DFT results

Crystal & Space group & Theory & Unit cell volume [Å³] & Number of atoms in the cell \\
\hline
ReSSe & P63mc & rev-vdW-DF2 & 111.1 & 6 \\